La2FePdO6 [C2/m]
functional: r²SCAN+U
electron effective mass m_e* at 3° from c: 0.44 m_e
electron mass parallel to the b-axis: 0.80 m_e
conduction-band effective mass 3° off the bc-plane normal: 21 m_e

MgNb2Co3Sb3 [Cc]
functional: r²SCAN
electron effective mass m_e* at 6° to [101]: 1.4 m_e
electron mass parallel to the b-axis: 1.6 m_e
electron effective mass m_e* at 6° to [10−1]: 5.1 m_e

monoclinic C13H8Br3CuN2O [Pc]
functional: r²SCAN+rVV10
m_e* (4° from [100]): 2.2 m_e
m_e* at 4° from the ab-plane normal: 6.0 m_e

orthorhombic Ra2Cd(PO4)(P2O7) [Imm2]
functional: r²SCAN
conduction-band effective mass along c: 24 m_e

orthorhombic K3Mg2Br7 [Cmmm]
functional: r²SCAN+rVV10
electron effective mass along a: 0.33 m_e
conduction-band effective mass along c: 0.33 m_e
electron mass parallel to the b-axis: 0.67 m_e

C19H18O3 [P-1]
functional: r²SCAN+rVV10
effective mass of electrons in the [111] direction: 6.1 m_e
m_e* (12° from [100]): 34 m_e

monoclinic C14H15BrN2O [P21]
functional: r²SCAN+rVV10
electron mass parallel to the b-axis: 2.3 m_e
m_e* (3° from [100]): 35 m_e

rhombohedral BiGa3(BO3)4 [R32]
functional: r²SCAN
electron mass m* in the basal (ab) plane: 1.1 m_e
conduction-band effective mass along c: 1.5 m_e